Q: What does r2SCAN give for TaTe3 (#63)?
A: The transition temperature Tc calculated with μ* set to 0.10 is 1.4 K and the transition temperature Tc calculated with μ* set to 0.16 is 0.42 K.

Q: What does r2SCAN give for BaPd5 (#191)?
A: The transition temperature Tc calculated with μ* set to 0.10 is 0.32 K and the transition temperature Tc calculated with μ* set to 0.16 is 0.00 K.

Q: What does r2SCAN give for Ca3AuIn3Ge2 (P-62m)?
A: The transition temperature Tc calculated with μ* set to 0.10 is 0.00 K and the transition temperature Tc calculated with μ* set to 0.16 is 0.00 K.